Computed values

Sc<sub>5</sub>Si<sub>3</sub> (P6<sub>3</sub>/mcm, #193) | r²SCAN | (1/ρ)(dρ/dT) at room temperature: 0.38 % per K | 77 K resistivity: 12 μΩ-cm | electrical resistivity ρ at room temperature of a 8 nm wire oriented along the most favourable of the three axes: 120 μΩ-cm | current-weighted MFP at room temperature: 3.7 nm | transport relaxation time τ<sub>tr</sub> (Drude model, 300 K): 16 fs | κ<sub>e</sub> (Wiedemann–Franz, 300 K): 7.9 W/m·K
Zr<sub>2</sub>Ga (I4/mcm, #140) | r²SCAN | (1/ρ)(dρ/dT) at room temperature: 0.36 % per K | 77 K resistivity: 6.4 μΩ-cm | electrical resistivity ρ at room temperature of a 8 nm wire oriented along the most favourable of the three axes: 33 μΩ-cm | current-weighted MFP at room temperature: 3.4 nm | transport relaxation time τ<sub>tr</sub> (Drude model, 300 K): 7.5 fs | κ<sub>e</sub> (Wiedemann–Franz, 300 K): 19 W/m·K
rock salt yttrium monophosphide (Fm-3m, #225) | r²SCAN | (1/ρ)(dρ/dT) at room temperature: 0.41 % per K | 77 K resistivity: 2.7 μΩ-cm | electrical resistivity ρ at room temperature of a 8 nm wire oriented along the most favourable of the three axes: 140 μΩ-cm | current-weighted MFP at room temperature: 28 nm | transport relaxation time τ<sub>tr</sub> (Drude model, 300 K): 45 fs | κ<sub>e</sub> (Wiedemann–Franz, 300 K): 19 W/m·K
Sc4Sn2CN (P-3m1) | PBEsol + spin-orbit coupling | (1/ρ)(dρ/dT) at room temperature: 0.38 % per K | 77 K resistivity: 3.0 μΩ-cm | electrical resistivity ρ at room temperature of a 8 nm wire oriented along the most favourable of the three axes: 22 μΩ-cm | current-weighted MFP at room temperature: 9.7 nm | transport relaxation time τ<sub>tr</sub> (Drude model, 300 K): 14 fs | κ<sub>e</sub> (Wiedemann–Franz, 300 K): 38 W/m·K
SrLaPt<sub>2</sub>As<sub>2</sub> (P-3m1, #164) | PBEsol + spin-orbit coupling | (1/ρ)(dρ/dT) at room temperature: 0.35 % per K | 77 K resistivity: 6.4 μΩ-cm | electrical resistivity ρ at room temperature of a 8 nm wire oriented along the most favourable of the three axes: 35 μΩ-cm | current-weighted MFP at room temperature: 8.1 nm | transport relaxation time τ<sub>tr</sub> (Drude model, 300 K): 13 fs | κ<sub>e</sub> (Wiedemann–Franz, 300 K): 23 W/m·K
Ti<sub>3</sub>Se<sub>2</sub> (I4/mmm, #139) | r²SCAN | (1/ρ)(dρ/dT) at room temperature: 0.38 % per K | 77 K resistivity: 4.6 μΩ-cm | electrical resistivity ρ at room temperature of a 8 nm wire oriented along the most favourable of the three axes: 43 μΩ-cm | current-weighted MFP at room temperature: 8.7 nm | transport relaxation time τ<sub>tr</sub> (Drude model, 300 K): 16 fs | κ<sub>e</sub> (Wiedemann–Franz, 300 K): 20 W/m·K
antiperovskite La<sub>3</sub>PbC | PBEsol + spin-orbit coupling | (1/ρ)(dρ/dT) at room temperature: 0.36 % per K | 77 K resistivity: 21 μΩ-cm | electrical resistivity ρ at room temperature of a 8 nm wire oriented along the most favourable of the three axes: 140 μΩ-cm | current-weighted MFP at room temperature: 2.5 nm | transport relaxation time τ<sub>tr</sub> (Drude model, 300 K): 5.3 fs | κ<sub>e</sub> (Wiedemann–Franz, 300 K): 6.2 W/m·K
YPt4Au (F-43m) | PBEsol + spin-orbit coupling | (1/ρ)(dρ/dT) at room temperature: 0.34 % per K | 77 K resistivity: 11 μΩ-cm | electrical resistivity ρ at room temperature of a 8 nm wire oriented along the most favourable of the three axes: 66 μΩ-cm | current-weighted MFP at room temperature: 2.9 nm | transport relaxation time τ<sub>tr</sub> (Drude model, 300 K): 5.2 fs | κ<sub>e</sub> (Wiedemann–Franz, 300 K): 15 W/m·K
monoclinic Pt<sub>3</sub>Si | PBEsol + spin-orbit coupling | (1/ρ)(dρ/dT) at room temperature: 0.35 % per K | 77 K resistivity: 6.9 μΩ-cm | electrical resistivity ρ at room temperature of a 8 nm wire oriented along the most favourable of the three axes: 110 μΩ-cm | current-weighted MFP at room temperature: 18 nm | transport relaxation time τ<sub>tr</sub> (Drude model, 300 K): 47 fs | κ<sub>e</sub> (Wiedemann–Franz, 300 K): 20 W/m·K
C15 LuIr<sub>2</sub> | r²SCAN | (1/ρ)(dρ/dT) at room temperature: 0.35 % per K | 77 K resistivity: 15 μΩ-cm | electrical resistivity ρ at room temperature of a 8 nm wire oriented along the most favourable of the three axes: 110 μΩ-cm | current-weighted MFP at room temperature: 3.2 nm | transport relaxation time τ<sub>tr</sub> (Drude model, 300 K): 8.6 fs | κ<sub>e</sub> (Wiedemann–Franz, 300 K): 9.7 W/m·K
Nb4GaSnC2 (P-6m2) | r²SCAN | (1/ρ)(dρ/dT) at room temperature: 0.40 % per K | 77 K resistivity: 3.4 μΩ-cm | electrical resistivity ρ at room temperature of a 8 nm wire oriented along the most favourable of the three axes: 28 μΩ-cm | current-weighted MFP at room temperature: 5.1 nm | transport relaxation time τ<sub>tr</sub> (Drude model, 300 K): 7.9 fs | κ<sub>e</sub> (Wiedemann–Franz, 300 K): 28 W/m·K
MgRh<sub>6</sub>P<sub>4</sub> (P-6m2, #187) | r²SCAN | (1/ρ)(dρ/dT) at room temperature: 0.36 % per K | 77 K resistivity: 17 μΩ-cm | electrical resistivity ρ at room temperature of a 8 nm wire oriented along the most favourable of the three axes: 130 μΩ-cm | current-weighted MFP at room temperature: 2.6 nm | transport relaxation time τ<sub>tr</sub> (Drude model, 300 K): 7.4 fs | κ<sub>e</sub> (Wiedemann–Franz, 300 K): 7.2 W/m·K
La3Mg3Pt2Cu (P-62m) | PBEsol + spin-orbit coupling | (1/ρ)(dρ/dT) at room temperature: 0.35 % per K | 77 K resistivity: 12 μΩ-cm | electrical resistivity ρ at room temperature of a 8 nm wire oriented along the most favourable of the three axes: 44 μΩ-cm | current-weighted MFP at room temperature: 3.6 nm | transport relaxation time τ<sub>tr</sub> (Drude model, 300 K): 8.8 fs | κ<sub>e</sub> (Wiedemann–Franz, 300 K): 12 W/m·K
B11 TiAu (P4/nmm) | r²SCAN | (1/ρ)(dρ/dT) at room temperature: 0.37 % per K | 77 K resistivity: 2.4 μΩ-cm | electrical resistivity ρ at room temperature of a 8 nm wire oriented along the most favourable of the three axes: 26 μΩ-cm | current-weighted MFP at room temperature: 9.0 nm | transport relaxation time τ<sub>tr</sub> (Drude model, 300 K): 18 fs | κ<sub>e</sub> (Wiedemann–Franz, 300 K): 46 W/m·K